r2SCAN+rVV10 predicts that rhombohedral BiRbF$_{6}$ (R$\bar{3}$, no. 148) has a cell volume V (hexagonal axes) of 381.4 Å³ and a number of atoms in the cell of 24.

PET-OMAD-S (machine-learned potential) predicts that Al5NP3As (Imm2) has a cell volume V of 366.4 Å³, a number of formula units Z of 2 and a volume per atom of 18.32 Å³.